formula & symmetry & method & net moment [μB per formula unit] \\
\hline
Ta$_{2}$O$_{5}$ & Pmmn, #59 & r2SCAN meta-GGA & 0.00 \\